DFT-r2SCAN run on Na5WSbSe2S6 (P2) finished: net magnetic moment μ = 0.00 μ_B/atom
DFT-r2SCAN run on AgSnNb2S4 (P-3m1) finished: bare Drude plasma energy = 3.46 eV, minimum Drude plasma frequency over polarization directions = 1.66 eV, lowest-energy plasmon = 19.80 eV, solar absorptance of an opaque sample = 58 %, visible light transmittance of a 10 nm film = 45 %, width of the hyperbolic frequency range = 0.33 eV
DFT-r2SCAN run on amorphous Mo77Fe23 (remark: a learned potential made the glass; some cells are partly ordered) finished: vibrational specific heat (harmonic, T = 500 K) = 0.281 J/(g K), vibrational specific heat (harmonic, T = 600 K) = 0.283 J/(g K)
PBE0 run on theta-Al2O3 (C2/m), F on O's site next to Mg on Al's site finished: binding energy Eb (F_O^• + Mg_Al^× -> (F_O–Mg_Al)^•, energy released on pairing) = 0.54 eV, binding energy Eb (F_O^• + Mg_Al′ -> (F_O–Mg_Al)^×, energy released on pairing) = 0.96 eV, binding energy Eb (F_O′ + Mg_Al′ -> (F_O–Mg_Al)′′, energy released on pairing) = 0.28 eV
DFT-r2SCAN run on SrPt5Al2 (Immm) finished: elastic tensor component C11 = 199 GPa, elastic tensor component C12 = 111 GPa, elastic tensor component C13 = 105 GPa, elastic tensor component C22 = 277 GPa, elastic tensor component C23 = 111 GPa, elastic tensor component C33 = 200 GPa
DFT-r2SCAN run on Li6Ru2O7 (P-1) finished: net magnetic moment μ = 0.27 μ_B/atom
r2SCAN+rVV10 run on SiAsSe (Pnna) finished: mh* along a = 1.4 m_e, hole effective mass along [001] = 1.5 m_e, effective mass of holes in the b direction = 2.2 m_e
DFT-HSE06 run on Ag2BeGeS4 (I-4) finished: calculated bandgap = 2.70 eV
DFT-r2SCAN run on CaRhSn2 (0 1 0) (Cmcm), terminated by Ca over 2 Sn finished: average surface stress (fxx + fyy)/2 (positive in tension) = 0.7 N/m
DFT-HSE06 run on Ag2Ni3Sn2 (R-3m) finished: average volume per atom = 15.8 Å³ per atom
rSCAN run on K2Ag2TiSe4 (C222) finished: formation energy = -1.05 eV per atom
DFT-HSE06 run on TlLuS2 (R-3m) finished: ε_inf = 6.45, refractive index (RI) = 2.54, birefringence = 0.142, R (below Eg) = 0.189, electronic polarizability = 15.4 Å³ per formula unit
r2SCAN+rVV10 run on C10H14 (P21/c) finished: hole effective mass at 3° from the a axis = 1.1 m_e, effective mass of holes at 3° to the ab-plane normal = 14 m_e
r2SCAN+rVV10 shifted to the HSE06 gap run on CsTaS3 (P63mc) finished: static refractive index n(0) = 2.53, ε_inf = 6.42, RI at 589 nm = 2.73, long-wavelength Δn = 0.215, birefringence value (Δn) at λ = 589 nm = 0.769, direct optical absorption onset E_onset at 1 μm⁻¹ = 1.66 eV
DFT-HSE06 run on K2BaCdBr6 (R3) finished: calculated bandgap = 4.80 eV
DFT (LDA) run on NiAs-type TiSe (P63/mmc), -2% biaxial strain in the (11-20) plane finished: lowest ω_opt(Γ) (< 0 if imaginary) = 186.2 cm^-1